First-principles data

Formula, Symmetry, System, Theory, Result
Sr2Sn, Pnma, "temperature: 600, bands: hse06, carriers: electrons, doping: 19", "AMSET without the carriers' screening of phonons (r2SCAN's bands fitted to HSE06's, with spin-orbit coupling)", "n-type Seebeck coefficient S (10¹⁹ cm⁻³, 600 K, AMSET) -279 uV/K"
MgGeAs2, I-42d, -, "AMSET without the carriers' screening of phonons (r2SCAN's bands fitted to HSE06's, with spin-orbit coupling)", "n-type Seebeck coefficient S (10¹⁹ cm⁻³, 600 K, AMSET) -216 uV/K; μe (AMSET, 600 K, second-best axis) 400 cm²/(V s); 1/τ_POP (electrons, pure crystal, 600 K) 20.3 per ps; fraction of electron scattering due to polar phonons in the pure crystal at 600 K 90 %; AMSET n-type PF_best/PF_worst at 600 K and the optimal doping for the best axis 1.2; σ (AMSET, ne = 10¹⁹ cm⁻³, T = 600 K) 317 S/cm"
SnGeS2, P21/c, "temperature: 600, bands: hse06, carriers: electrons, doping: 19", "AMSET without the carriers' screening of phonons (r2SCAN's bands fitted to HSE06's, with spin-orbit coupling)", "n-type Seebeck coefficient S (10¹⁹ cm⁻³, 600 K, AMSET) -365 uV/K; (S²σ)_max (n-type, T = 600 K, AMSET) 27.1 μW/(cm K²); (S²σ)_max along the best-performing axis (n-type, T = 600 K, AMSET) 55.3 μW/(cm K²); AMSET n-type PF_best/PF_worst at 600 K and the optimal doping for the best axis 4.4; maximum figure of merit zT under electron doping at 600 K using an assumed lattice thermal conductivity 0.79"